Simulation summary

CsRbNb2O6 [C2/m] | r2SCAN | total spin moment 0.00 μB per formula unit
tetragonal InGaTeO<sub>6</sub> [P4<sub>2</sub>nm] | HSE06+D3 | total magnetic moment 0.00 μB per formula unit
rhombohedral MgPdF<sub>6</sub> [R-3] | LDA | magnetic moment 0.00 μB per formula unit
orthorhombic Li<sub>2</sub>MnO<sub>2</sub> [Fdd2] | r2SCAN | net moment 0.00 μB/formula unit
orthorhombic In<sub>2</sub>S<sub>3</sub> [Pmmn] | PBE | magnetic moment per formula unit 0.00 μB
triclinic AgCoPO<sub>4</sub> [P-1] | r²SCAN+U | total spin moment 0.00 μB/formula unit
cubic Cd<sub>2</sub>Sb<sub>2</sub>O<sub>7</sub> [Fd-3m] | r2SCAN | magnetic moment per formula unit 0.00 μB
tetragonal TiNF [I4<sub>1</sub>md] | r²SCAN+D4 | magnetic moment 0.00 μB per formula unit
cubic DyNiB<sub>12</sub> [F-43m] | r2SCAN (remark: 4f moments left out) | net moment 0.00 μB/formula unit
orthorhombic BaLu<sub>2</sub>NiO<sub>5</sub> [Pnma] | r²SCAN+U | net magnetic moment 0.00 μB per formula unit
orthorhombic CuCo<sub>2</sub>(CN)<sub>3</sub> [Cmc2<sub>1</sub>] | r2SCAN (remark: the magnetic order is undecided) | net magnetic moment 0.00 μB/formula unit
CaTi4O8 [P-1] | r²SCAN+U | magnetic moment 0.00 μB per formula unit
orthorhombic Cs<sub>2</sub>Te [Pnma] | r2SCAN | magnetic moment 0.00 μB/formula unit
CsKSi2 [P23] | r2SCAN | net magnetic moment per f.u. 0.00 μ_B
MgInAsTe [Pmn21] | r²SCAN+rVV10 | magnetic moment per formula unit 0.00 μB
tetragonal BiOI [P4/nmm] | r²SCAN+rVV10 | net moment 0.00 μB/formula unit
orthorhombic ZrTiV<sub>2</sub>O<sub>8</sub> [C222] | r2SCAN (remark: another spin order may be lower) | net moment per formula unit 2.00 μB
monoclinic Cr<sub>6</sub>Se<sub>2</sub>S<sub>7</sub> [Cc] | r²SCAN+rVV10 | total spin moment 18.0 μB per formula unit
NaLuMgMoO6 [P21] | r2SCAN | magnetic moment 0.00 μB per formula unit
rhombohedral BeCN<sub>2</sub> [R3m] | r²SCAN+rVV10 | net moment 0.00 μB/formula unit
hexagonal ScPtAl [P6<sub>3</sub>/mmc] | r2SCAN | magnetic moment per formula unit 0.00 μB
trigonal CsLuS<sub>2</sub> [P-3m1] | r2SCAN | total spin moment 0.00 μB per formula unit
orthorhombic Pb<sub>8</sub>ThTi<sub>7</sub>O<sub>32</sub> [Fmm2] | HSE06 | magnetic moment 0.00 μB per formula unit
tetragonal CuHg<sub>2</sub>InS<sub>4</sub> [I-4] | HSE06 | magnetic moment 0.00 μB per formula unit
tetragonal Co<sub>3</sub>Au<sub>3</sub>Sn<sub>2</sub> [P-4m2] | HSE06 (remark: another spin order may be lower) | net moment 5.19 μB/formula unit
Lu3InSe6 [Pm] | r²SCAN+rVV10 | net moment per formula unit 0.00 μB
tetragonal Sr<sub>3</sub>AcMnFeTi<sub>2</sub>O<sub>12</sub> [I4<sub>1</sub>/amd] | r2SCAN | magnetic moment per formula unit 0.00 μB
tetragonal Nd<sub>11</sub>Se<sub>8</sub>S<sub>8</sub> [P-4] | r2SCAN (remark: 4f moments left out) | total spin moment 0.00 μB per formula unit
monoclinic Sc<sub>6</sub>Se<sub>5</sub> [C2/m] | r2SCAN | total magnetic moment 0.00 μB/formula unit
tetragonal Cu<sub>2</sub>BiMnSe<sub>4</sub> [I-42m] | MS-PBEl (remark: another spin order may be lower) | magnetic moment 4.01 μB/formula unit
TcFe14Co [Cmmm] | r2SCAN | total spin moment 38.06 μB/formula unit
PbSc2O4 [Cmcm] | PBEsol | magnetic moment 0.00 μB per formula unit